Calculated properties

Within LDA, TaNiPd2 (No. 139) is found to have a net moment per formula unit of 0.00 μB.

Na2Ca2Ta3O10 (No. 139) was studied in r²SCAN, where its net moment per formula unit equals 0.00 μB.

EuGe (No. 63) was studied in r2SCAN+rVV10, where its net moment per formula unit equals 7.2 μB.

Lu3HfV4O12 (No. 11) was studied in r²SCAN (remark: the magnetic order is undecided), where its net moment per formula unit equals 0.00 μB.

Within r2SCAN+U, Ba2TiSiO6 (No. 11) is found to have a net moment per formula unit of 0.00 μB.

ZnAl2Se2S2 (No. 5) was studied in r2SCAN+rVV10, where its net moment per formula unit equals 0.00 μB.

Within PBE+U, Sr3PtCrO6 (No. 15) is found to have a net moment per formula unit of 0.00 μB.

WNiCu2 (No. 147) was studied in r²SCAN (remark: the magnetic order is undecided), where its net moment per formula unit equals 0.00 μB.

Within r²SCAN, Na2NpO2Cl4 (No. 12) is found to have a net moment per formula unit of 1.00 μB.

Co4AgCu (No. 38) was studied in PBEsol (remark: another spin order may be lower), where its net moment per formula unit equals 6.71 μB.

Within r²SCAN, LaSmSb (No. 139) (remark: 4f moments left out) is found to have a net moment per formula unit of 1.27 μB.

Within r²SCAN, Nb3Fe8Rh (No. 156) is found to have a net moment per formula unit of 17.9 μB.

Within r²SCAN, Y3InAs4 (No. 221) is found to have a net moment per formula unit of 0.00 μB.

ZrRuCo4 (No. 216) was studied in r²SCAN (remark: another spin order may be lower), where its net moment per formula unit equals 7.75 μB.

LaYRu6Sn4 (P6/mmm) was studied in BLYP (remark: doubtful; another spin order may be lower), where its net moment per formula unit equals 1.87 μB.

RbVGe3O8 (No. 8) was studied in r²SCAN, where its net moment per formula unit equals 0.00 μB.

Sr3Ag4Zn4 (No. 71) was studied in r²SCAN, where its net moment per formula unit equals 0.00 μB.

Within r2SCAN+rVV10, AuTaSbS5 (Pm) is found to have a net moment per formula unit of 0.00 μB.

Within PBEsol+SOC, V2CrMoPt8 (No. 69) (remark: not the ground state) is found to have a net moment per formula unit of 1.43 μB.

Within r2SCAN+rVV10, Ti4CO2 (No. 166) is found to have a net moment per formula unit of 0.00 μB.

Within r2SCAN+SOC, D019 Co3Pt (No. 194) is found to have a net moment per formula unit of 6.00 μB.

VIn2AlO6 (No. 146) was studied in AM05 (remark: other calculations of this phase find no net moment), where its net moment per formula unit equals 1.99 μB.

Within r²SCAN, Pt3In7 (No. 229) is found to have a net moment per formula unit of 0.00 μB.

CsZr2I5 (No. 2) was studied in r2SCAN+rVV10, where its net moment per formula unit equals 0.00 μB.